DFT results

[r2SCAN + SOC] rhombohedral ordered Mg0.5Cd0.5Se (R3m, #160): valence-band spin-orbit splitting Δ_SO = 0.34 eV, magnitude of the valence-band spin splitting = 0.00 meV, magnitude of the conduction-band spin splitting = 0.00 meV, spin-splitting coefficient α_CB = 0.06 eV Å
[r2SCAN + SOC] chalcopyrite MgSnAs2: valence-band spin-orbit splitting Δ_SO = 0.30 eV, magnitude of the valence-band spin splitting = 1 meV, valence-band spin-splitting coefficient α = 0.10 eV Å, magnitude of the conduction-band spin splitting = 0.00 meV, spin-splitting coefficient α_CB = 0.06 eV Å
[r2SCAN + SOC] monoclinic BaYAgTe2Se (C2/m, #12): valence-band spin-orbit splitting Δ_SO = 0.66 eV, magnitude of the valence-band spin splitting = 0.00 meV, valence-band spin-splitting coefficient α = 0.00 eV Å, magnitude of the conduction-band spin splitting = 0.00 meV, spin-splitting coefficient α_CB = 0.00 eV Å
[r2SCAN + SOC] Li4ZnSe3 (Cc): valence-band spin-orbit splitting Δ_SO = 0.34 eV, magnitude of the valence-band spin splitting = 0.00 meV, valence-band spin-splitting coefficient α = 0.18 eV Å, magnitude of the conduction-band spin splitting = 0.00 meV, spin-splitting coefficient α_CB = 0.06 eV Å
[r2SCAN + SOC] orthorhombic BaCuScSe3 (Cmcm, #63): valence-band spin-orbit splitting Δ_SO = 0.23 eV, magnitude of the valence-band spin splitting = 0.00 meV, valence-band spin-splitting coefficient α = 0.00 eV Å, magnitude of the conduction-band spin splitting = 0.00 meV, spin-splitting coefficient α_CB = 0.00 eV Å
[r2SCAN + SOC] rhombohedral Li4SrAs2 (R-3m, #166): valence-band spin-orbit splitting Δ_SO = 0.26 eV, magnitude of the valence-band spin splitting = 0.00 meV, valence-band spin-splitting coefficient α = 0.00 eV Å, magnitude of the conduction-band spin splitting = 0.00 meV, spin-splitting coefficient α_CB = 0.00 eV Å
[r2SCAN + SOC] trigonal YCuTe2 (P3m1, #156): valence-band spin-orbit splitting Δ_SO = 0.65 eV, magnitude of the valence-band spin splitting = 0.00 meV, magnitude of the conduction-band spin splitting = 0.00 meV
[r2SCAN + SOC] monoclinic HfSeS (C2/m, #12): valence-band spin-orbit splitting Δ_SO = 0.39 eV, magnitude of the valence-band spin splitting = 0.00 meV, valence-band spin-splitting coefficient α = 0.00 eV Å, magnitude of the conduction-band spin splitting = 0.00 meV, spin-splitting coefficient α_CB = 0.00 eV Å